NbMo2Ge6 (space group C222); r2SCAN; density of electronic states at ε_F: 0.39 per eV per atom
FeRhNi4 (space group Amm2); BEEF-vdW; net magnetic moment μ: 1.04 μB per atom
beta-CuCNS (space group No. 160), uniaxially strained by -1.6% along [11-20]; HSE06+BSE; exciton binding energy (lowest direct state): 0.414 eV; optical gap (lowest bright exciton): 3.285 eV; n(589 nm) with excitonic effects: 2.335
BaLaSe2F (space group No. 129); r2SCAN+rVV10; stiffness coefficient c11: 92.9 GPa; stiffness coefficient c12: 36.1 GPa; stiffness coefficient c13: 35.1 GPa; stiffness coefficient c33: 64.1 GPa; stiffness coefficient c44: 3.0 GPa; stiffness coefficient c66: 36.8 GPa